r2SCAN+U predicts that monoclinic Co3Mn3Sn2O16 (Cm) has an average QTAIM charge of Co of 1.68 e, an average QTAIM charge of Mn of 2.01 e, an average QTAIM charge of Sn of 2.59 e and an average QTAIM charge of O of -1.02 e. r2SCAN+rVV10 predicts that triclinic (NH4)2(N2H6)(SO4)2 (P-1) has an average QTAIM charge of N of -1.01 e, an average QTAIM charge of H of 0.52 e, an average QTAIM charge of S of 4.05 e and an average QTAIM charge of O of -1.42 e. r²SCAN predicts that Tl2BaP4O12 (I-4) has an average QTAIM charge of Tl of 0.86 e, an average QTAIM charge of Ba of 1.71 e, an average QTAIM charge of P of 3.85 e and an average QTAIM charge of O of -1.57 e. r2SCAN+rVV10 gives triclinic C13H11NSSe (P-1) an average QTAIM charge of C of 0.00 e, an average QTAIM charge of N of -1.29 e, an average QTAIM charge of Se of 0.25 e and an average QTAIM charge of S of 0.13 e.